X2-Y$_{2}$SiO$_{5}$ (C2/c), Fe incorporated on the Si sublattice; r²SCAN, against HSE06's band edges; depth of the donor charge transition level from the CBM: 4.91 eV; acceptor transition level relative to the valence band maximum: 2.40 eV; ionisation energy of the defect's deepest level with respect to the closer band edge: 2.40 eV; defect-related photoluminescence (PL) peak energy: 2.80 eV; classical barrier for nonradiative carrier capture: 1.50 eV